First-principles data

compound & space group & method & a-axis thermal pressure coefficient at 300 K [MPa/K] & b-axis thermal pressure coefficient at 300 K [MPa/K] & compressive thermal stress along c per unit temperature rise in a fixed cell at 300 K [MPa/K] \\
\hline
ZnIn2SnO6 & R3 & DFT-r2SCAN & 3.7 & 3.7 & 3.4 \\
γ-Nb4N3 & I4/mmm & DFT-r2SCAN & 5.7 & 5.7 & 7.0 \\
GeTe2 & I-42d & r²SCAN+rVV10 & 0.55 & 0.55 & 0.79 \\
rhombohedral Al4C3 & - & DFT-r2SCAN & 2.8 & 2.8 & 3.1 \\